Computed values

ZrPtZn3 [P21/m] was studied in r2SCAN, where its colour CIELAB (L*) equals 77, its colour CIELAB (a*) equals 2, its colour CIELAB (b*) equals 4 and its colour CIELAB (C*) equals 5.
Li2Mn2OF6 [P-1] was studied in r2SCAN+U, where its hole mass (at 20° from [1−10]) equals 6.0 m_e and its hole mass (at 8° from [110]) equals 18 m_e.
Within r2SCAN, potassium metagermanate [Cmc21] is found to have a nearest neighbours (Ge–O) of 1.73 Å and a nearest neighbours (K–O) of 2.66 Å.
Within HSE06, AgCu3Ni2Sn2 [R-3m] is found to have a theoretical band gap of 0.00 eV.
PdTeI2 [P-1] was studied in r2SCAN+rVV10, where its electron mass (at 9° from [11−1]) equals 0.28 m_e, its electron mass (at 18° from b) equals 0.41 m_e and its electron mass (at 31° from a) equals 0.88 m_e.
Within r2SCAN+rVV10, a small hole polaron in CdIn4P4Se [R3m] (remark: no self-trapped carrier was found) is found to have a trapping energy of 0.00 eV.
Within r2SCAN+rVV10, Al2SnO5 [Pnna] is found to have a net moment of 0.00 μB per atom.
Within GFN1-xTB (tight binding), In3PAs2 [Imm2] (-1.6% biaxial strain in the (001) plane) is found to have an energy relative to the unstrained cell of 2.492 meV/atom and a mean in-plane stress, positive in tension of -0.920 GPa.
CaCu5-type LaCo5 [P6/mmm] was studied in revTPSS, where its net moment equals 1.19 μB per atom. Experiment gives it a saturation moment per atom of 1.18 μB (CaCu5 type, 4.2 K).
V2RuPt [Cmmm] was studied in r2SCAN, where its net moment equals 0.00 μB per atom.
Within r2SCAN, Sr2PtRhN2 [Pmmm] is found to have an interband ε2 (3 eV) of 5.2 and an interband ε2 (5 eV) of 2.9.
Ca2TeF2 [P-3m1] ((11-20) plane strained biaxially by -1%) was studied in PBEsol, where its volume equals 20.1 Å³ per atom.
Within HSE06, ordered GeSe0.25Te0.75 [Cm] is found to have a shortest distance from Se to its first shell of neighbours of 2.610 Å and a longest distance from Se to its first shell of neighbours of 2.658 Å.
Within r2SCAN, Mn2CoSi [Pmmm] is found to have a resistivity times mean free path along worst axis of 23.6 ×10⁻¹⁶ Ω m² and a spin polarisation of current of 29 %.
Within r2SCAN, Y2MgAl3 [P63/mmc] is found to have a volume of 21.3 Å³ per atom.
AuSiP [R3m] was studied in r2SCAN, where its field gradient Vzz (Si) equals -4.63 ×10²¹ V/m², its field gradient's asymmetry (Si) equals 0.00, its field gradient Vzz (P) equals -2.52 ×10²¹ V/m² and its field gradient's asymmetry (P) equals 0.00.
Within r2SCAN and r2SCAN+rVV10, ordered Mg0.5Zn0.5Te0.5Se0.5 [R3m] is found to have a largest Pockels coefficient of 2.40 pm/V, a largest n3r of 34.8 pm/V and a largest n3r over the permittivity along the field of 4.14 pm/V.
Within PET-OMat-S (machine-learned potential), AuAgIn [F-43m] is found to have a bulk modulus of 62 GPa.
antimony telluride [P-3m1] (+3% [1-100] uniaxial strain, lateral dimensions fixed) was studied in GW (G0W0@r2SCAN), where its theoretical band gap equals 0.59 eV. In the lab, Sb2Te3 (phase not stated) shows a band gap of 0.3 eV (approximate value, p-type).
Within r2SCAN, Sc2Pd5Au [Pbam] is found to have a mean Bader charge (Sc) of 1.67 e, a mean Bader charge (Pd) of -0.53 e and a mean Bader charge (Au) of -0.67 e.
Within r2SCAN+U, Na4Ni(P2O7)F2 [Imma] is found to have a bulk modulus of 58 GPa.
LaCoGe [Pnma] was studied in r2SCAN, where its resistivity times mean free path along worst axis equals 48.4 ×10⁻¹⁶ Ω m².
FeNiAs2 [Pmma] was studied in r2SCAN, where its bulk modulus equals 113 GPa.
Mg2Ir2Al3 [C2/m] was studied in r2SCAN, where its mean Bader charge (Mg) equals 1.59 e, its mean Bader charge (Ir) equals -4.06 e and its mean Bader charge (Al) equals 1.64 e.